Within DFT-r2SCAN, HfMn₆Be₆ [C2/m] is found to have a volume of 11.3 Å³ per atom.
Within PBE+D3(BJ), a two-dimensional crystal of Hf₃S₅Te [R3] (2-layer slab) is found to have a cleavage energy of 0.38 J/m².
AlBN₂ [R3m] (-0.8% biaxial strain parallel to (0001)) was studied in DFT-PBEsol, where its volume equals 8.1 Å³ per atom.
In₂Ga₂AlP₅ [Cm] was studied in GFN1-xTB (tight binding), where its volume equals 23.4 Å³ per atom.
InGa2P2As [P3m1] was studied in PET-OMat-S (machine-learned potential), where its lowest optical phonon at the zone centre (negative if imaginary) equals 50.94 cm⁻¹, its mean lattice thermal conductivity at 300 K equals 27.09 W/(m K), its lattice thermal conductivity across the c axis at 300 K equals 28.26 W/(m K), its lattice thermal conductivity along the c axis at 300 K equals 24.75 W/(m K) and its mean lattice thermal conductivity at 300 K with a single isotope of each element equals 27.54 W/(m K).
Sb₂I₃Cl₃ [R3] was studied in r2SCAN+rVV10, where its formation energy equals -0.69 eV per atom.
Within HSE06@PBE, YGaN₂ [P3m1] (-3% biaxial strain parallel to (0001)) is found to have a calculated band gap of 2.16 eV.
Y₃Ag₂Hg₃ [P6̄2m] was studied in DFT (LDA), where its volume equals 22.3 Å³ per atom.
Nb₂PtC [P6₃/mmc] was studied in DFT-r2SCAN, where its volume equals 14.3 Å³ per atom.
scheelite-type PbWO₄ [I4₁/a] was studied in DFT-r2SCAN, where its electron effective mass equals 1.02 electron masses.
Within DFT-PBEsol, HfMoTi₂N₄ [I4̄m2] (in the unit cell of HfZrTi₂N₄) is found to have a calculated band gap of 0.00 eV.
Within r2SCAN+rVV10, C3S2Cl4 [Cmcm] is found to have a magnetic moment of 0.00 μB per atom.
The Mg_Mn defect in MnGa₄ [R3̄m] (1-in-6 replacement) was studied in DFT-PBE, where its lattice constant a equals 8.014 Å, its lattice constant c equals 4.939 Å, its mean distance from the doped site to its 8 nearest neighbours equals 2.540 Å and its change in volume per atom equals 3.714 %.
Within r2SCAN+rVV10, Cu(NO₃)₂ [P2₁/c] is found to have a largest atomic moment of 0.64 μB, a magnetisation of 0.00 T and a lead of parallel spins over the best other order of -28 meV per magnetic atom.
Ruddlesden-Popper Ba2SnO4 [I4/mmm] (+0.8% uniaxial strain along [001]) was studied in HSE06@PBE, where its calculated smallest direct gap equals 4.710 eV.
IrPdSi₂ [P4/mmm] was studied in PET-OMat-S (machine-learned potential), where its bulk modulus equals 178 GPa.